Calculated properties

With r²SCAN, we obtain for Sr2IrNbO6 in Fm-3m a ΔHf of -2.6 eV/atom.